## monoclinic Y6ZnSe3S2 (space group C2/m, monoclinic)
r2SCAN meta-GGA results
volume of the unit cell: 559.2 Å³
number of atoms in the cell: 24

## tetragonal NaCuSe (space group P4/nmm, tetragonal)
GGA-PBEsol results
unit cell volume: 110.5 Å³
number of formula units Z: 2
volume per atom: 18.41 Å³

## TlPbNpBr6 (space group P-31c)
r2SCAN+U results
volume of the conventional unit cell: 718.7 Å³
number of atoms in the cell: 18
volume per atom: 39.93 Å³

## 1T-PtS2
GFN1-xTB (tight binding) results
remark: doubtful: it relaxed to a cell whose proportions differ from the given one's by over 8%
volume of the unit cell: 48.33 Å³
number of atoms in the cell: 3
volume per atom: 16.11 Å³

## monoclinic Hf4Co2Ni2SiGe7 (space group Cm, monoclinic)
GGA-PBEsol results
unit cell volume: 478.6 Å³
number of atoms in the cell: 32
volume per atom: 14.96 Å³

## Tl2TeS3 (space group Pnma)
r2SCAN+rVV10 results
conventional cell volume: 652.6 Å³
number of formula units Z: 4

## rhombohedral Na2TiWO6 (space group R3, rhombohedral)
SevenNet-l3i5 (machine-learned potential) results
cell volume (hexagonal axes, Z = 3): 349.3 Å³
volume per atom: 11.64 Å³

## monoclinic Zn2Pb2Bi3As (space group C2, monoclinic)
PET-OMAD-S (machine-learned potential) results
unit cell volume (16 atoms): 523.7 Å³